{"formula": "scheelite-type BaWO4", "sg": "I41/a", "xc": "r2SCAN", "Ba-site V_zz [×10²¹ V/m²]": -5.84, "EFG asymmetry parameter η at the Ba site": 0.00, "Ba quadrupolar coupling magnitude [MHz]": 33.3, "maximum barium nuclear quadrupole resonance (NQR) frequency [MHz]": 16.7, "W-site V_zz [×10²¹ V/m²]": 9.19, "EFG asymmetry parameter η at the W site": 0.00}
{"formula": "GeRuS", "sg": "Pmn2_1, no. 31", "xc": "r2SCAN", "largest linear electro-optic coefficient [pm/V]": 4.59, "largest product of the cubed refractive index and the Pockels coefficient [pm/V]": 425, "maximum n³r/ε with ε along the applied field [pm/V]": 15.6}
{"formula": "ScHfTi5Nb", "sg": "Amm2", "xc": "MACE-MPA-0 (machine-learned potential)", "enthalpy of formation [eV/atom]": 0.07}
{"formula": "ZrGe3", "sg": "Cmcm", "xc": "r2SCAN", "real permittivity ε′ at 633 nm": 2.3, "ε_2 at 633 nm": 31}
{"formula": "NaCu3O2", "sg": "Ibam, no. 72", "xc": "r2SCAN + spin-orbit coupling", "valence-band spin splitting [meV]": 0.00, "valence-band spin-splitting coefficient α [eV Å]": 0.00, "spin splitting Δ_CB [meV]": 0.00, "conduction-band spin-splitting coefficient α [eV Å]": 0.00}
{"formula": "C10H8N6Se2Zn", "sg": "Cmce, no. 64", "xc": "r2SCAN+rVV10", "a-axis electron effective mass [m_e]": 0.94, "electron effective mass along c [m_e]": 3.4, "electron effective mass along the b axis [m_e]": 6.1}
{"formula": "PbO", "sg": "Imm2, no. 44", "case": "+0.8% isotropic strain within the (001) plane", "xc": "r2SCAN", "E(ε) − E(0) [meV atom⁻¹]": 0.564, "average in-plane stress (tensile positive) [GPa]": 0.635}
{"formula": "SrGe3Si4", "sg": "R-3m, no. 166", "case": "gap: HSE06, wavelength: 365, period: 100, width: 30, height: 150", "xc": "PBEsol, with independent particles", "n (film, λ = 365 nm)": 4.19, "optical constant k of the film at 365 nm": 3.18}
{"formula": "FeAs2O6", "sg": "C2/m, no. 12", "case": "600 K", "xc": "r2SCAN+U", "median phonon group velocity (heat-carrying modes, minimum-κ direction) [km/s]": 2.4, "median phonon scattering time for heat-carrying modes in the direction of poorest heat conduction [ps]": 6.3}
{"formula": "Sr3In4Se5", "sg": "P-3m1, no. 164", "xc": "r2SCAN+rVV10", "volume per atom [Å³/atom]": 29.3}
{"formula": "WMoS4", "sg": "Amm2, no. 38", "xc": "r2SCAN+rVV10", "remark": "elastically unstable", "density [g/cm³]": 6.14}
{"formula": "Y3CrAl3Sn2", "sg": "P-62m, no. 189", "xc": "r2SCAN", "total magnetic moment per atom [Bohr magnetons per atom]": 0.00}
{"formula": "Rb2WO2F4", "sg": "C2/m, no. 12", "xc": "r2SCAN", "enthalpy of formation [eV/atom]": -2.76}
{"formula": "Cs2Ni3PdF12", "sg": "R-3m", "xc": "r2SCAN+U", "N_V (300 K) [cm^-3]": 1.4e+20, "energy separation to the next valence band of the same spin [eV]": 0.26, "separation of the valence-band edges of the two spin channels [eV]": 0.23}
{"formula": "Sc3GeTe2", "sg": "P-3m1, no. 164", "xc": "PBEsol", "single-crystal elastic constant C33 [GPa]": 105.6, "single-crystal elastic constant C44 [GPa]": 56.11, "polarization-averaged intraband plasma energy [eV]": 3.733, "ω_p (basal plane) [eV]": 3.762, "Drude ħω_p (c-axis component) [eV]": 3.674, "orientationally averaged ρλ figure of merit [10⁻¹⁶ Ω m²]": 20.09}
{"formula": "O-La-Si glass (18.2 at.% La and 18.2 at.% Si, balance O)", "case": "oxygen self-interstitial (O_{i}), arithmetic mean over sites", "xc": "HSE06", "remark": "this method missed its lab check; a learned potential made the glass; only 1 of 6 sites gave a value", "vertical transition level (-1 → 0) relative to the valence band maximum [eV]": 0.33, "E_CBM − ε_vert(-1→0) [eV]": 5.84}
{"formula": "YPt2CuAl", "sg": "I-4m2, no. 119", "xc": "r2SCAN", "Pt–Al nearest-neighbor distance [Å]": 2.55, "Pt–Cu nearest-neighbor distance [Å]": 2.55, "Y–Pt nearest-neighbor distance [Å]": 3.01}
{"formula": "CoPS", "sg": "Pca2_1, no. 29", "xc": "r2SCAN", "stiffness coefficient c11 [GPa]": 394, "stiffness coefficient c12 [GPa]": 40.8, "stiffness coefficient c13 [GPa]": 43.3, "stiffness coefficient c22 [GPa]": 390, "stiffness coefficient c23 [GPa]": 39.3, "stiffness coefficient c33 [GPa]": 399}
{"formula": "CrAl2", "sg": "Cmcm, no. 63", "xc": "r2SCAN", "Cr-site V_zz [×10²¹ V/m²]": -1.12, "EFG asymmetry parameter η at the Cr site": 0.42, "Cr quadrupolar coupling magnitude [MHz]": 4.05, "maximum chromium nuclear quadrupole resonance (NQR) frequency [MHz]": 2.08}
{"formula": "RbCuThS3", "sg": "Cmcm, no. 63", "xc": "r2SCAN+rVV10", "a-axis electron effective mass [m_e]": 0.68, "electron effective mass along the b axis [m_e]": 1.3, "electron effective mass along c [m_e]": 1.8}
{"formula": "Si2TeSe3", "sg": "Cm, no. 8", "xc": "r2SCAN and r2SCAN+rVV10", "remark": "signs depend on the cell's orientation", "electro-optic coefficient r11 [pm/V]": -0.83, "electro-optic coefficient r33 [pm/V]": -0.32, "electro-optic coefficient r51 [pm/V]": 0.29, "electro-optic coefficient r23 [pm/V]": -0.21, "electro-optic coefficient r53 [pm/V]": -0.13, "electro-optic coefficient r31 [pm/V]": -0.08}
{"formula": "CaCoC", "sg": "P-1", "xc": "HSE06", "calculated energy band gap [eV]": 0.00}
{"formula": "Zr3Ir2CuAl3", "sg": "P-62m, no. 189", "xc": "r2SCAN", "Cu–Al nearest-neighbor distance [Å]": 2.51, "Ir–Al nearest-neighbor distance [Å]": 2.72, "Zr–Ir nearest-neighbor distance [Å]": 2.78}
{"formula": "Ba2In7Ge", "sg": "P4mm, no. 99", "case": "spin-orbit: if heavy", "xc": "phonons alone in r2SCAN, at 300 K", "ρ_ph(300 K) [μΩ·cm]": 41.76, "r2SCAN electron mean free path at 300 K, including any spin-orbit correction [nm]": 7.1}
{"formula": "Li3Cr3GeO8", "sg": "R-3m, no. 166", "xc": "r2SCAN+U", "Cr quadrupolar coupling magnitude [MHz]": 5.30, "maximum chromium nuclear quadrupole resonance (NQR) frequency [MHz]": 2.76, "Ge-site V_zz [×10²¹ V/m²]": 2.07, "EFG asymmetry parameter η at the Ge site": 0.04, "Ge quadrupolar coupling magnitude [MHz]": 9.80, "maximum germanium nuclear quadrupole resonance (NQR) frequency [MHz]": 1.63}
{"formula": "Cu2Fe5(PO4)6", "sg": "P-1, no. 2", "xc": "r2SCAN+U", "total magnetic moment per atom [Bohr magnetons per atom]": 0.00}
{"formula": "Cr3TcB8", "sg": "Pm, no. 6", "case": "(100)-oriented surface, NSP calculation", "xc": "PBEsol", "surface energy per unit area [J/m^2]": 3.05}
{"formula": "ScSnTe3", "sg": "P2_1/m, no. 11", "xc": "r2SCAN+rVV10", "ω_p [eV]": 2.15, "Fermi velocity v_F (rms) [×10⁵ m/s]": 4.07, "ρλ [×10⁻¹⁶ Ω m²]": 45.5, "minimum plasma energy ħω_p [eV]": 1.53, "largest principal value of ω_p [eV]": 2.48, "resistivity–mean free path product along the best axis [×10⁻¹⁶ Ω m²]": 34.1}
{"formula": "HfS2", "sg": "R-3m, no. 166", "case": "conduction-band electrons", "xc": "HSE06 + spin-orbit coupling", "Seebeck coefficient at 900 K and a carrier concentration of 1e+18 cm⁻³ [μV K⁻¹]": -714, "Seebeck coefficient at 900 K and a carrier concentration of 1e+19 cm⁻³ [μV K⁻¹]": -516, "Seebeck coefficient at 900 K and a carrier concentration of 1e+20 cm⁻³ [μV K⁻¹]": -320, "Seebeck coefficient at 900 K and a carrier concentration of 1e+21 cm⁻³ [μV K⁻¹]": -143}
{"formula": "Y4Mg3Fe2", "sg": "P2/m, no. 10", "xc": "r2SCAN", "total magnetic moment per atom [Bohr magnetons per atom]": 0.33}
{"formula": "NpPt3", "sg": "P63/mmc", "xc": "r2SCAN", "J_s [T]": 0.010, "P(E_F) [%]": 46}
{"formula": "GaP", "sg": "P4_2/mnm, no. 136", "xc": "r2SCAN", "Ga root mean square displacement (1D RMSD) at 0 K [Å]": 0.043, "P root mean square displacement (1D RMSD) at 0 K [Å]": 0.047}